Ir(001) on BaO-ended BaZrO3(001) (cubic perovskite structure) / r²SCAN+rVV10 with HSE06 band edges / ΦBn: 1.77 eV
3C-SiC(001) with a RhSb overlayer / r²SCAN with HSE06 band edges (remark: this method failed its lab check) / ΦBn: 0.73 eV / ΦBp: 1.50 eV
Co(0001) bonded to anatase-structured TiO2(101) / r²SCAN+rVV10 with HSE06 band edges / ΦBn: 0.19 eV
GaN(000-1) with a ScAu overlayer / r²SCAN with HSE06 band edges (remark: this method failed its lab check) / ΦBn: 0.22 eV / ΦBp: 2.93 eV
Co(0001)/ZrNCl monolayer junction / r²SCAN+rVV10 with HSE06 band edges (remark: this method failed a lab check: a barrier's change between two contacts, against spectra) / ΦBn: 0.279 eV / ΦBp: 2.602 eV
LaRh2(111) [Fd-3m] on SnNb2O6(100) [C2/c] / r²SCAN+rVV10 with HSE06 band edges (remark: this method failed a lab check: a barrier's change between two metals on one substrate) / ΦBn: 0.30 eV / ΦBp: 2.18 eV
ZrRu on AlAs(001) / r²SCAN with HSE06 band edges (remark: this method failed its lab check) / ΦBn: 0.74 eV / ΦBp: 1.26 eV
ZnS(110) with a Zr overlayer / r²SCAN with HSE06 band edges (remark: this method failed a lab check: a barrier's change between two contacts on one III–V crystal; this method failed a lab check: a barrier's change between two nitrides or other such compounds on Si or Ge) / ΦBn: 0.87 eV / ΦBp: 2.49 eV
Ti2AlC(0001) [P63/mmc] on La2O2S(0001) [P-3m1] / r²SCAN+rVV10 with HSE06 band edges (remark: this method failed a lab check: a barrier's change between two metals on one substrate) / ΦBn: 0.505 eV / ΦBp: 3.58 eV
CoAl(110) [Pm-3m] on SrTiO3(110) [Pm-3m] / r²SCAN+rVV10 with HSE06 band edges (remark: this method failed a lab check: a barrier's change between two metals on one substrate) / ΦBn: 0.118 eV / ΦBp: 3.22 eV
TaB(111) [Cmcm] on LaAlO3(10-14) [R-3c] / r²SCAN+rVV10 with HSE06 band edges (remark: this method failed a lab check: a barrier's change between two metals on one substrate) / ΦBn: 1.23 eV / ΦBp: 4.01 eV
Si(001) with a Ni2Si overlayer, with interfacial Au / r²SCAN with HSE06 band edges (remark: this method failed its lab check) / ΦBn: 0.63 eV / ΦBp: 0.49 eV
TiSi on O-terminated diamond(001) / r²SCAN with HSE06 band edges (remark: this method failed its lab check) / ΦBn: 3.11 eV / ΦBp: 2.19 eV
GaP(110) with a PdSi overlayer / r²SCAN with HSE06 band edges (remark: this method failed a lab check: a barrier's change between two contacts on one III–V crystal; this method failed a lab check: a barrier's change between two nitrides or other such compounds on Si or Ge) / ΦBn: 1.38 eV / ΦBp: 0.85 eV
Ni3P(101) [I-4] on As2O5(110) [P212121] / r²SCAN+rVV10 with HSE06 band edges (remark: this method failed a lab check: a barrier's change between two metals on one substrate) / ΦBn: 0.21 eV / ΦBp: 3.58 eV
Pd2B on CdTe(110) / r²SCAN with HSE06 band edges (remark: this method failed its lab check) / ΦBn: 0.26 eV / ΦBp: 0.98 eV
Im-3m Nb(110) on P21/c LaVO4(001), fit 3 / r²SCAN+rVV10 with HSE06 band edges (remark: this method failed a lab check: a barrier's change between two metals on one substrate) / ΦBn: 0.874 eV / ΦBp: 4.24 eV
AlN(000-1) with a TiGe2 overlayer / r²SCAN with HSE06 band edges (remark: this method failed its lab check) / ΦBn: 2.28 eV / ΦBp: 3.33 eV
Cu(100) [Fm-3m] on CuAlO2(01-12) [R-3m] / r²SCAN+rVV10 with HSE06 band edges (remark: this method failed a lab check: a barrier's change between two metals on one substrate) / ΦBn: 1.72 eV / ΦBp: 1.78 eV